Simulation summary

Formula  Symmetry  Functional  Remark  Result
In₄Al₂As₃Sb₃  P3m1  vdW-DF2  -  conventional cell volume 402.4 Å³; number of formula units Z 1
Pt₅SnSb  P4/mmm  PBEsol  -  conventional cell volume 121.5 Å³; number of formula units Z 1; volume per atom 17.35 Å³
Li3N  P6/mmm  r²SCAN  -  conventional cell volume 43.52 Å³; number of formula units Z 1; volume per atom 10.88 Å³
Ag₂Sc₃AsTe₄  R-3m  r²SCAN+rVV10  -  conventional cell volume (hexagonal axes, Z = 3) 798.0 Å³
YInSn  Cmcm  r²SCAN  -  conventional cell volume (Z = 4) 312.8 Å³
La₈Bi₃Sb₃  C2  r²SCAN+rVV10  -  conventional cell volume 931.8 Å³; number of atoms in the cell 28
NbPdTe₂  P2₁/c  rVV10  -  conventional cell volume 405.9 Å³; number of formula units Z 4
aluminum niobate  Cmc2₁  PBEsol  -  conventional cell volume (24 atoms) 285.0 Å³
Zr₃O  R-3c  r²SCAN  -  conventional cell volume (hexagonal axes) 431.7 Å³; number of formula units Z 6; volume per atom 17.99 Å³
AgMnO₂  C2/m  HISS  not the ground state  conventional cell volume (8 atoms) 100.7 Å³
CeMgGa₃  I-4m2  r²SCAN+rVV10  -  conventional cell volume 203.6 Å³; number of atoms in the cell 10
La₅Ag₃  P4/mmm  MACE-MPA-0 (machine-learned potential)  -  conventional cell volume (Z = 1) 241.1 Å³
NaIBr2  P63/mmc  vdW-DF3-opt1  -  conventional cell volume 282.9 Å³; number of formula units Z 2
Ti₃Ir₂Ge₃  P-62m  MACE-MPA-0 (machine-learned potential)  -  conventional cell volume 127.7 Å³; number of formula units Z 1
K2HgSe2  C2/m  r²SCAN+D4  -  conventional cell volume 364.7 Å³; number of atoms in the cell 10; volume per atom 36.47 Å³
CoPtAl₆  P-6m2  LDA  -  conventional cell volume 115.1 Å³; number of atoms in the cell 8; volume per atom 14.39 Å³
Ga3Al2Sb5  Imm2  PET-OMAD-S (machine-learned potential)  -  conventional cell volume (20 atoms) 575.2 Å³; volume per atom 28.76 Å³
TaNb₄CN₄  P3m1  MACE-MPA-0 (machine-learned potential)  -  conventional cell volume (Z = 1) 110.5 Å³
HfPdCuSn  F-43m  TM  -  conventional cell volume 266.5 Å³; number of atoms in the cell 16
NiAu₄S₃  Pm  r²SCAN+rVV10  -  conventional cell volume 1418 Å³; number of atoms in the cell 80
CdAu5  F-43m  PBEsol  -  conventional cell volume (Z = 4) 447.8 Å³
BaZnAsP  P4/nmm  r²SCAN+rVV10  -  conventional cell volume 187.6 Å³; number of formula units Z 2
Co2WAl  P4/mmm  r²SCAN  -  conventional cell volume 49.52 Å³; number of atoms in the cell 4
rock-salt CdTe  Fm-3m  revTPSS  -  conventional cell volume (Z = 4) 220.6 Å³